Computed values

Formula, Symmetry, Theory, Result
Ba in Al6Ga30N36, -, HSE06 momentum matrix elements and transition energies, radiative electron capture coefficient 0.154 10⁻¹³ cm³/s
BaCuF4, "I4/mcm, tetragonal", r2SCAN+rVV10, magnetization M 0.0 μ_B/atom
Cu2Hg(CN)4, "P1, triclinic", r2SCAN+rVV10, heat of formation 0.5 eV per atom
Zn2NCl, "I-42d, tetragonal", r2SCAN+D4, ρ 4.62 g cm⁻³; formation energy with respect to competing phases 12 meV/atom